Na4TeO5 [P-1, no. 2] was studied in r2SCAN meta-GGA, where its shear modulus equals 45 GPa and its Young's modulus equals 110 GPa. Within r2SCAN meta-GGA, BaMn2OTe2 [Imm2, no. 44] is found to have a shear modulus of 21 GPa and a Young's modulus of 54 GPa.